Simulation summary

Crystal, Symmetry, Theory, Volume of the unit cell [Å³], Number of atoms in the cell
Ta3NbCr2N6, P3, SevenNet-0 (machine-learned potential), 131.3, 12